DFT results

When WSiGe (Cmmm, No. 65) is calculated with LDA, the unit cell volume is 166.5 Å³ and the number of atoms in the cell is 12. We ran r2SCAN on t-HfO2 and found that its unit cell volume is 65.61 Å³ and its number of atoms in the cell is 6. We ran r2SCAN+rVV10 on HgI3Cl (P1, No. 1) and found that its unit cell volume is 180.3 Å³ and its number of atoms in the cell is 5. When Zn3Al2S6 (C2) is calculated with r2SCAN, the unit cell volume (22 atoms) is 447.3 Å³. We ran r2SCAN on Cs5In(CN2)3 (P1, No. 1) and found that its unit cell volume (Z = 1) is 380.6 Å³. We ran PBEsol on CaLaCuS3 (Cmcm, No. 63) and found that its unit cell volume (Z = 4) is 518.8 Å³. We ran SevenNet-l3i5 (machine-learned potential) on TiVO3 (R3c) (remark: not the ground state) and found that its unit cell volume (hexagonal axes) is 324.6 Å³ and its number of formula units Z is 6. When FrLaS2 (P63/mmc) is calculated with r2SCAN+rVV10, the unit cell volume (Z = 2) is 264.2 Å³. We ran LDA on MgTiIrGa (F-43m, No. 216) and found that its unit cell volume is 231.0 Å³ and its number of formula units Z is 4. We ran PBEsol on Na2Al2SSe3 (C2) and found that its unit cell volume is 397.3 Å³ and its number of formula units Z is 2. We ran PBE on rock-salt RbBr (Fm-3m) and found that its unit cell volume is 345.1 Å³, its number of formula units Z is 4 and its volume per atom is 43.14 Å³. We ran r2SCAN+rVV10 on K2AuSbBr6 (P1, No. 1) and found that its unit cell volume is 337.4 Å³, its number of atoms in the cell is 10 and its volume per atom is 33.74 Å³.